First-principles data

orthorhombic chromium rhodium oxide CrRhO$_4$ (Cmmm)
functional: r2SCAN meta-GGA
Curie temperature: 378 K
mean field temperature: 534 K
Curie Weiss temperature: 534 K

monoclinic CaLaCrWO$_6$ (Pc)
functional: r2SCAN meta-GGA
Curie temperature: 367 K
mean field temperature: 498 K
Curie Weiss temperature: -386 K
magnon bandwidth: 158 meV
spin wave stiffness: 1460 meV Å²
exchange stiffness: 4.9 pJ/m

triclinic sodium lead copper chloride NaPbCu$_2$Cl$_6$ (P1)
functional: r2SCAN meta-GGA
Curie temperature: 147 K
mean field temperature: 250 K
Curie Weiss temperature: 250 K
magnon bandwidth: 549 meV

Rb3TiBr6 (P21/c)
functional: r²SCAN+U+rVV10
Curie temperature: 0.65 K
mean field temperature: 0.84 K
Curie Weiss temperature: 0.84 K
magnon bandwidth: 0.78 meV
spin wave stiffness: 4.3 meV Å²
exchange stiffness: 0.00 pJ/m

trigonal potassium thallium manganese chloride KTl$_3$Mn$_2$Cl$_9$ (P$\bar{3}$m1)
functional: r2SCAN meta-GGA
Curie temperature: 197 K
mean field temperature: 453 K
Curie Weiss temperature: 453 K

trigonal lanthanum chromium titanium oxide LaCrTiO$_6$ (P$\bar{3}$1c)
functional: r²SCAN+U
Curie temperature: 36 K
mean field temperature: 45 K
Curie Weiss temperature: 45 K
magnon bandwidth: 31 meV
spin wave stiffness: 117 meV Å²
exchange stiffness: 0.41 pJ/m

NaV4O8 (Cm)
functional: r²SCAN+U
Curie temperature: 123 K
mean field temperature: 221 K
Curie Weiss temperature: 192 K
magnon bandwidth: 181 meV
spin wave stiffness: 105 meV Å²
exchange stiffness: 1.4 pJ/m

monoclinic barium silver ruthenium oxide BaAgRu$_2$O$_8$ (C2/m)
functional: r2SCAN meta-GGA
Curie temperature: 84 K
mean field temperature: 108 K
Curie Weiss temperature: 108 K
magnon bandwidth: 56 meV

tetragonal Sr$_2$MnSbO$_6$ (I4/m)
functional: r²SCAN+U
Curie temperature: 53 K
mean field temperature: 66 K
Curie Weiss temperature: 66 K
magnon bandwidth: 11 meV
spin wave stiffness: 44 meV Å²
exchange stiffness: 0.57 pJ/m

monoclinic FeNF$_2$ (C2/m)
functional: r²SCAN+U+rVV10
Curie temperature: 9.2 K
mean field temperature: 21 K
Curie Weiss temperature: 21 K
magnon bandwidth: 4.4 meV

monoclinic Mg$_2$CrSbO$_6$ (P2$_1$/m)
functional: r²SCAN+U
Curie temperature: 11 K
mean field temperature: 23 K
Curie Weiss temperature: 23 K
magnon bandwidth: 7.4 meV
spin wave stiffness: 5.6 meV Å²
exchange stiffness: 0.07 pJ/m

tetragonal V$_5$Mn$_4$Rh intermetallic (P4/mmm)
functional: r2SCAN meta-GGA
remark: may be wrong, to judge by measurements
Curie temperature: 2590 K
mean field temperature: 3650 K
Curie Weiss temperature: -6040 K
magnon bandwidth: 913 meV

orthorhombic Cr$_2$S$_2$ICl (Pmm2)
functional: r²SCAN+rVV10
Curie temperature: 169 K
mean field temperature: 334 K
Curie Weiss temperature: 332 K
magnon bandwidth: 90 meV

hexagonal lanthanum tin arsenide La$_{10}$Sn$_3$As$_3$ (P$\bar{6}$2m)
functional: r2SCAN meta-GGA
Curie temperature: 14 K
mean field temperature: 19 K
Curie Weiss temperature: 18 K
magnon bandwidth: 92 meV

BiTiWO6 (C2)
functional: r²SCAN+U
Curie temperature: 12 K
mean field temperature: 15 K
Curie Weiss temperature: 15 K
magnon bandwidth: 13 meV
spin wave stiffness: 42 meV Å²
exchange stiffness: 0.14 pJ/m

cubic silver magnesium fluoride Ag$_3$Mg$_4$F$_{12}$ (Im$\bar{3}$)
functional: r2SCAN meta-GGA
Curie temperature: 2.8 K
mean field temperature: 3.2 K
Curie Weiss temperature: 3.2 K
magnon bandwidth: 6.6 meV

rhombohedral Hf$_2$Co$_3$Ru intermetallic (R$\bar{3}$m)
functional: r2SCAN meta-GGA
Curie temperature: 583 K
mean field temperature: 872 K
Curie Weiss temperature: 872 K
magnon bandwidth: 507 meV

tetragonal silver rhodium fluoride Ag$_2$RhF$_6$ (P4$_2$/mnm)
functional: r2SCAN meta-GGA
Curie temperature: 85 K
mean field temperature: 101 K
Curie Weiss temperature: 101 K
magnon bandwidth: 67 meV

triclinic yttrium magnesium chromium oxide Y$_4$MgCr$_3$O$_{12}$ (P$\bar{1}$)
functional: r²SCAN+U
Curie temperature: 47 K
mean field temperature: 75 K
Curie Weiss temperature: -58 K
magnon bandwidth: 16 meV
spin wave stiffness: 130 meV Å²
exchange stiffness: 0.48 pJ/m

triclinic manganic fluoride (P$\bar{1}$)
functional: r²SCAN+U
Curie temperature: 180 K
mean field temperature: 263 K
Curie Weiss temperature: 263 K
magnon bandwidth: 68 meV
spin wave stiffness: 70 meV Å²
exchange stiffness: 2.2 pJ/m
measured: MnF3 (C2/c): Curie-Weiss temperature = 8 K

tetragonal manganese gallium molybdenum oxide MnGaMoO$_6$ (P4$_2$nm)
functional: r²SCAN+U
Curie temperature: 125 K
mean field temperature: 253 K
Curie Weiss temperature: 156 K
magnon bandwidth: 188 meV
spin wave stiffness: 87 meV Å²
exchange stiffness: 1.5 pJ/m

monoclinic thallium vanadium sulfide TlV$_5$S$_8$ (Cm)
functional: r2SCAN meta-GGA
Curie temperature: 247 K
mean field temperature: 535 K
Curie Weiss temperature: 336 K
magnon bandwidth: 274 meV
spin wave stiffness: 722 meV Å²
exchange stiffness: 2.3 pJ/m

triclinic LiCrV(PO$_4$)$_2$F$_2$ (P1)
functional: r²SCAN+U
Curie temperature: 19 K
mean field temperature: 32 K
Curie Weiss temperature: 20 K
magnon bandwidth: 21 meV
spin wave stiffness: 17 meV Å²
exchange stiffness: 0.16 pJ/m

tetragonal strontium cobalt oxide Sr$_3$Co$_2$O$_7$ (I4/mmm)
functional: r2SCAN meta-GGA
Curie temperature: 634 K
mean field temperature: 1220 K
Curie Weiss temperature: 1220 K
magnon bandwidth: 545 meV

hexagonal magnesium cobalt phosphide Mg$_2$Co$_{12}$P$_7$ (P$\bar{6}$)
functional: r2SCAN meta-GGA
Curie temperature: 125 K
mean field temperature: 181 K
Curie Weiss temperature: 181 K
magnon bandwidth: 111 meV

trigonal nickel manganese fluoride Ni$_2$MnF$_6$ (P$\bar{3}$1m)
functional: r²SCAN+U
Curie temperature: 92 K
mean field temperature: 118 K
Curie Weiss temperature: -96 K
magnon bandwidth: 27 meV
spin wave stiffness: 384 meV Å²
exchange stiffness: 1.5 pJ/m

tetragonal RhPd$_4$Pt$_5$ intermetallic (P4/mmm)
functional: r2SCAN meta-GGA
Curie temperature: 292 K
mean field temperature: 621 K
Curie Weiss temperature: 479 K
magnon bandwidth: 836 meV

trigonal magnesium cobalt manganese fluoride MgCoMnF$_6$ (P$\bar{3}$1c)
functional: r²SCAN+U
Curie temperature: 41 K
mean field temperature: 57 K
Curie Weiss temperature: -52 K
magnon bandwidth: 10 meV
spin wave stiffness: 68 meV Å²
exchange stiffness: 0.51 pJ/m